Calculated properties

Compound, Symmetry, Case, Theory, Remark, Result
orthorhombic Fr3WH7, Fmm2, -, HSE06 hybrid DFT, -, calculated VBM–CBM gap 2.4 eV
a-Ta-Al-Ti-O (cation ratio Ta:Al:Ti = 65:27:8), -, -, r²SCAN+rVV10, a learned potential made the glass; this method failed its lab check; its conductivities tend to be low, vibrational thermal conductivity at 600 K in the Allen–Feldman model 0.876 W m-1 K-1
monoclinic Ge3SeS2, P21/m, -, r²SCAN + SOC, "The undoped crystal's own electrons and holes change the coefficient by 10 μV/K or more up to 10¹⁸ per cm³ at 600 K and up to 10¹⁹ at 900 K, and the second set's often at heavier doping and lower temperature too. Those values, of which some even have their sign reversed, hang on the gap, and on giving electrons and holes the same relaxation time. r2SCAN usually makes a gap too narrow. HSE06 gives these bands a gap of 0.88 eV", intrinsic carrier concentration ni at room temperature 1e+14 per cm³; intrinsic carrier concentration ni at T = 600 K 1.2e+17 per cm³; intrinsic carrier concentration ni at T = 900 K 1.9e+18 per cm³
monoclinic Pd8CuSi2, C2/m, -, r2SCAN meta-GGA, -, free-carrier plasma energy without interband screening 4.62 eV; minimum unscreened plasma energy over polarizations 4.35 eV; Q_LSP (−ε′/ε″) at 633 nm 0.37; solar absorptance of an opaque sample 36 %; light transmittance τv of a 10 nm layer 28 %; hyperbolic bandwidth 0.00 eV
cubic PrFe4Sb12, Im-3, -, r2SCAN meta-GGA, -, PDOS(EF) of praseodymium 5d orbitals per eV per atom of Pr 0.33; PDOS(EF) of iron 3d orbitals per eV per atom of Fe 0.46; PDOS(EF) of antimony 5s orbitals per eV per atom of Sb 0.012; PDOS(EF) of antimony 5p orbitals per eV per atom of Sb 0.093
orthorhombic Cr4GaB4, Pmmn, -, r2SCAN meta-GGA, -, crystallographic density Dx 6.62 g cm⁻³; energy above the convex hull of competing phases 57 meV per atom; cohesive energy 4.94 eV per atom; total DOS at the Fermi energy 0.43 per eV per atom
cubic MgRh2Sb, Fm-3m, -, r2SCAN meta-GGA, -, density of states at the Fermi energy including spin-orbit interaction 0.55 per eV per atom
hexagonal Ti2Sn, P63/mmc, "Cu replacing Sn, 1 in 12", r2SCAN meta-GGA, -, DOS within ~0.4 eV of EF 0.879 states/eV per atom